Calculated properties

D0a Ni3Nb (uniaxial strain ε = +1% along [010]) was studied in r²SCAN, where its longest Ni–neighbour distance in the first coordination sphere equals 2.685 angstrom and its avg. transverse strain εT equals -0.281 %.